Calculated properties

formula	space group	functional	result
ScRh2Ag	P4/mmm	LDA	unit cell volume 59.58 Å³; number of formula units Z 1; volume per atom 14.90 Å³
CsBi₂Br₇	#2	r²SCAN+rVV10	unit cell volume (Z = 2) 715.8 Å³; volume per atom 35.79 Å³
KBaHgSb	#215	r²SCAN	unit cell volume 583.8 Å³; number of formula units Z 4
RbAu₃Zn₄	#123	r²SCAN	unit cell volume (Z = 1) 169.4 Å³
LiGaS2	Pna21	PBE+D3	unit cell volume 313.1 Å³; number of formula units Z 4
TaMo₄C	#139	r²SCAN	unit cell volume 510.5 Å³; number of atoms in the cell 36
Sc₃CuN	#74	r²SCAN	unit cell volume 325.4 Å³; number of formula units Z 4
Li₂MgH₄	#139	r²SCAN+D4	unit cell volume (Z = 2) 142.0 Å³
SnTaS₂Se₂	#156	PBE+D3(BJ)	unit cell volume (6 atoms) 129.1 Å³
Ag6Si2O7	P2/c	PET-MAD-S 1.6 (machine-learned potential)	unit cell volume (Z = 2) 401.5 Å³
Al3B2As5	Imm2	PET-MAD-S 1.6 (machine-learned potential)	unit cell volume 379.1 Å³; number of atoms in the cell 20; volume per atom 18.95 Å³
GaIrO₃	#148	r²SCAN	unit cell volume (hexagonal axes) 312.9 Å³; number of atoms in the cell 30; volume per atom 10.43 Å³